Computed values

an estimate of the branch point (r²SCAN) predicts that InAlN2 (Pna21, no. 33) has a branch-point energy relative to the valence band maximum of 2.09 eV.